formula	space group	functional	result
HfZr2Ru3	P4/mmm	HSEsol	volume of the conventional unit cell (Z = 1) 100.0 Å³
CoPd2Mn	Cm	MACE-MPA-0 (machine-learned potential)	volume of the unit cell (8 atoms) 114.1 Å³
Ru2CoAl3	Cmmm	r2SCAN	unit cell volume 152.3 Å³; number of formula units Z 2; volume per atom 12.69 Å³
cadmium(II) selenide	Fm-3m	HSE06+D3	volume of the unit cell 175.1 Å³; number of atoms in the cell 8; volume per atom 21.89 Å³